r²SCAN+rVV10 run on monoclinic C12H12AlCl2N (P2_1) finished: average Bader charge of N = -1.27 e, average Bader charge of H = 0.06 e, average Bader charge of Al = 2.43 e, average Bader charge of C = -0.02 e, average Bader charge of Cl = -0.83 e